Computed values

Calculations on a (0001)-oriented rhombohedral C2Cd4V3 surface in R-3m, #166 with r²SCAN yield an electron work function of 4.17 eV.
With r²SCAN, we obtain for orthorhombic HfLa2O5 in Pnma, #62 a stiffness coefficient c11 of 193 GPa, a stiffness coefficient c12 of 109 GPa, a stiffness coefficient c13 of 95.9 GPa, a stiffness coefficient c22 of 271 GPa, a stiffness coefficient c23 of 125 GPa and a stiffness coefficient c33 of 221 GPa.
Calculations on orthorhombic Al12FeNi in Amm2, #38 with r²SCAN yield a magnetic moment on the iron atom of 0.14 μB.
With HSE06, we obtain for monoclinic Al2BaF10Sr in C2, #5 (remark: doubtful) a mh* (harmonic average over directions) of 7.024 mₑ.
Calculations on tetragonal MgRh4TiZn2 in I-4m2, #119 with WC (remark: doubtful: it includes the strain energy of another functional's geometry) yield a ΔHf of -0.64 eV per atom.
With r²SCAN, we obtain for tetragonal CoCsK2O2 in I4/mmm, #139 a conduction-band density-of-states effective mass of 3.3 mₑ, an effective density of states at the conduction band edge at 300 K of 1.5e+20 per cm³, a gap to the next-higher conduction band in the same spin channel of 0.00 eV, an effective mass of a hole (m*h) of 8.5 mₑ, a density of states effective mass of holes of 15 mₑ and an effective density of states for holes at T = 300 K of 1.4e+21 per cm³.
Calculations on trigonal Ge2MgPd2Th in P-3m1, #164 with r²SCAN yield a Mg quadrupolar coupling magnitude of 1.52 MHz, a highest zero-field quadrupole resonance frequency of the Mg nuclei of 0.456 MHz, an EFG tensor eigenvalue Vzz for Pd of 4.95 ×10²¹ V/m², a Pd-site field-gradient asymmetry parameter of 0.00, a Pd quadrupolar coupling magnitude of 79.1 MHz and a highest zero-field quadrupole resonance frequency of the Pd nuclei of 23.7 MHz.
With r2SCAN with HSE06 band edges, we obtain for a K-site vacancy in triclinic K3Ge(OH)S3·H2O in P-1, #2 (2i Wyckoff site with reduced coordinates (0.25, 0.74, 0.44)) (remark: further charges may be stable) an E(0/1-) - E_VBM of 1.14 eV and an E_CBM - E(0/1-) of 3.14 eV.
With PET-OMat-S (machine-learned potential), we obtain for MgCu4Al in F-43m a speed of sound (longitudinal, polycrystalline) of 5.317 km/s, an isotropic aggregate VS of 2.786 km/s and a θD^el of 387.4 K.
Calculations on a (0001)-oriented NiAs-type CrSb surface (outermost layer a half-occupied layer of Sb, subsurface Cr) with r²SCAN yield a magnetization integrated within the sphere around each topmost Cr atom of 3.52 μB.
With r²SCAN, we obtain for pyrite-type PtSb2 an elastic modulus C12 of 53.6 GPa and an elastic modulus C13 of 53.6 GPa. As measured, it has a C12 of 68 GPa (pyrite, single crystal, 298 K, ultrasonic pulse-echo).
With PBEsol, we obtain for tetragonal PPd2SiSr in I4mm, #107 a wavenumber of the lowest-lying optical phonon at the Brillouin zone centre (negative if imaginary) of 101.4 1/cm.